DFT results

DFT (r2SCAN) gives CaScNi2As2 (space group P63/mmc) a mean Bader basin volume (Ca) of 13.8 Å³, a mean Bader basin volume (Sc) of 10.1 Å³, a mean Bader basin volume (Ni) of 15.7 Å³ and a mean Bader basin volume (As) of 23.7 Å³.
hybrid DFT (HSE06) gives a complex of substitutional F on the S site and substitutional N on the S site in 2H-MoS2 (space group P63/mmc) (remark: shallow levels aren't counted) a highest stable charge of 0 e and a lowest stable charge of -1 e.
DFT (r2SCAN) gives the O 1s core level of Ca4IrO6 (space group R-3c) (reference: IrO2, in space group 136) a binding energy from the Fermi level of 528.71 eV, a binding energy shift of -1.29 eV, an initial state part of the shift of -1.74 eV and a screening part of the shift of 0.45 eV.
DFT (r2SCAN) gives Sc3IrO (space group R-3c) a density of states within about 0.2 eV of the Fermi level of 0.948 states/eV per atom.
DFT (r2SCAN) gives β-MoSi2 (space group P6222) a vibrational free energy (50 K) of 54 meV/atom, a vibrational free energy (100 K) of 54 meV/atom, a vibrational free energy (200 K) of 46 meV/atom, a vibrational free energy (298 K) of 29 meV/atom, a vibrational free energy (600 K) of -59 meV/atom and a vibrational free energy (1000 K) of -235 meV/atom.
r2SCAN+rVV10 gives Rb3Sc2TiSe6 (space group C2/m) an energy above hull of 23 meV/atom, a cohesive energy of 4.38 eV/atom and a density of 4.52 g/cm³.
HSE06 + SOC gives hole carriers in Ag2SiTe2Se (space group Cmc21) a Seebeck coefficient at 600 K (doping 1e+18 per cm³) of 596 μV/K, a Seebeck coefficient at 600 K (doping 1e+19 per cm³) of 399 μV/K, a Seebeck coefficient at 600 K (doping 1e+20 per cm³) of 212 μV/K and a Seebeck coefficient at 600 K (doping 1e+21 per cm³) of 83 μV/K.
DFT (r2SCAN) predicts that the (001) surface of Ta3Ru4Cu2 (space group I4/mmm) has a work function of 4.5 eV.
DFT (r2SCAN) gives Mg6Zn4Se2TeS7 (space group Pm) a volume of 23 Å³ per atom.
DFT (r2SCAN) predicts that amorphous Ni0.7Pd0.3 (remark: a learned potential made the glass) has a mean coordination of 12.2 and a mean bond length of 2.555 Å.
r2SCAN+rVV10 gives Sr2P2Se6 (space group P21/c) an elastic constant (C11) of 46.8 GPa, an elastic constant (C12) of 24.4 GPa, an elastic constant (C13) of 25.4 GPa, an elastic constant (C22) of 45.9 GPa, an elastic constant (C23) of 27.2 GPa and an elastic constant (C33) of 52.5 GPa.
r2SCANh predicts that kanonaite (MnAlSiO5) has a net magnetic moment of 0.0 μB per atom.